Ca<sub>2</sub>MoO<sub>6</sub>Sc (C2/m, no. 12) / PBEsol+DMFT / largest lasting moment of a d shell in the paramagnet 0.705 μB / largest instantaneous moment of a d shell 1.635 μB / mass enhancement of the quasiparticles 1.860
V3Al (P4/mmm), -1.6% biaxial strain in the (100) plane / PBEsol+DMFT / largest lasting moment of a d shell in the paramagnet 0.241 μB / largest instantaneous moment of a d shell 1.923 μB / mass enhancement of the quasiparticles 1.285
MnPtTe4 (P2/m) / PBEsol+DMFT / largest lasting moment of a d shell in the paramagnet 2.819 μB / largest instantaneous moment of a d shell 3.110 μB
O<sub>5</sub>Sc<sub>2</sub>Ti (Cmcm, no. 63), (0 0 1) face, 20.0 Å film / PBEsol+DMFT / largest lasting moment of a d shell in the paramagnet 0.000 μB / largest instantaneous moment of a d shell 1.191 μB